Zn5S3F4 in C2221, orthorhombic was studied in HSE06 hybrid DFT, where its calculated least direct gap equals 3.45 eV.
The point defect K_Sn in cassiterite (tin dioxide) was studied in HSE06 hybrid DFT (remark: further charges may be stable), where its zero phonon line (hole capture at charge -2) equals 1.61 eV, its relaxation energy (hole capture at charge -2) equals 0.91 eV, its mean phonon energy (hole capture at charge -2) equals 33 meV, its classical barrier to nonradiative capture (hole capture at charge -2) equals 0.13 eV, its emission peak if radiative (hole capture at charge -2) equals 0.70 eV and its emission width at 300 K (hole capture at charge -2) equals 0.54 eV.